We ran r2SCAN+D3 on cubic GeMg2 and found that its cell volume V (Z = 4) is 253.1 Å³.
We ran DFT-PBEsol on Ba2SrRuSe6 in R-3 and found that its unit cell volume (hexagonal axes) is 833.9 Å³ and its number of atoms in the cell is 30.
When AlBa2NbO6 in Fm-3m is calculated with HSEsol, the unit-cell volume (Z = 4) is 491.2 Å³.
When B2CdO6Sr2 in C2/m is calculated with DFT-PBEsol, the unit cell volume is 267.9 Å³ and the number of atoms in the cell is 22.
We ran DFT-PBEsol on F6GaW in F-43m and found that its volume of the unit cell (Z = 4) is 557.0 Å³.
When CN3Ti4 in Cmmm is calculated with GFN1-xTB (tight binding), the unit cell volume is 149.7 Å³ and the number of atoms in the cell is 16.
We ran r2SCAN+D3(BJ) on HfSe6TaZr in R3 and found that its unit cell volume (hexagonal axes, Z = 3) is 648.0 Å³.
We ran DFT-PBEsol on Al3Ni2W3 in P-62m and found that its unit-cell volume (Z = 1) is 114.4 Å³ and its volume per atom is 14.30 Å³.
When As4Ge3 in P-43m is calculated with TPSS, the cell volume is 165.8 Å³, the number of formula units Z is 1 and the volume per atom is 23.68 Å³.
We ran DFT (LDA) on Mg2O3Ta in P-3m1 and found that its volume of the conventional unit cell is 56.55 Å³, its number of atoms in the cell is 6 and its volume per atom is 9.425 Å³.
When γ′-Co3Nb is calculated with WC, the unit cell volume is 46.26 Å³, the number of formula units Z is 1 and the volume per atom is 11.56 Å³.
We ran PBE+D3(BJ) on Cl8TaY in P2 and found that its unit cell volume (10 atoms) is 279.3 Å³ and its volume per atom is 27.93 Å³.
We ran revTPSS on FeLaO3 in R3m and found that its unit cell volume (hexagonal axes, Z = 3) is 181.2 Å³.
We ran PET-MAD-S 1.6 (machine-learned potential) on Mo5Ta3 in Cmmm and found that its volume of the unit cell is 263.7 Å³ and its number of atoms in the cell is 16.
We ran DFT-PBEsol on HfNb3 in P2/m and found that its cell volume V (4 atoms) is 73.35 Å³ and its volume per atom is 18.34 Å³.
We ran DFT-r2SCAN on Al6Ir5 in Immm and found that its unit cell volume is 313.9 Å³ and its number of formula units Z is 2.